Compound  Symmetry  Case  Functional  Remark  Result
U$_2$RuGa$_8$  P4/mmm, no. 123  +2.4% uniaxial strain along [001]  DFT-PBEsol  not the ground state  density of states within about 0.4 eV of the Fermi level 1.181 states/eV per atom; spin polarisation near the Fermi level 36.62 %; largest spin moment on one atom 1.589 μB; energy relative to the unstrained cell 3.801 meV/atom; uniaxial stress, positive in tension 2.953 GPa
MgScCu$_2$  Fm$\bar{3}$m, no. 225  -  PBEsol+SOC  -  density of states within about 0.4 eV of the Fermi level 0.633 states/eV per atom
ZrSn$_3$S$_4$Se$_4$  C2/m, no. 12  S-site Sb (next to 3 Sn), 1 in 8  DFT-PBEsol  -  density of states within about 0.4 eV of the Fermi level 0.244 states/eV per atom
Sc$_3$Pd$_2$Zn$_7$  C2/m, no. 12  Pd-site Cd, 1 in 6  r2SCAN+rVV10  -  density of states within about 0.4 eV of the Fermi level 0.658 states/eV per atom